Calculated properties

formula	symmetry	method	result
KLiSO4	Pna21	r2SCAN meta-GGA	cell volume (Z = 4) 390.6 Å³
monoclinic LiMn3O6	P2/m, monoclinic	r²SCAN+U	volume of the conventional unit cell (Z = 2) 209.6 Å³